DFT results

| formula | symmetry | functional | result |
|---|---|---|---|
| orthorhombic MgRuGa | No. 63 | MACE-MPA-0 (machine-learned potential) | conventional cell volume (12 atoms) 194.3 Å³ |
| columbium | - | r2SCAN+rVV10 | conventional cell volume (2 atoms) 35.72 Å³ |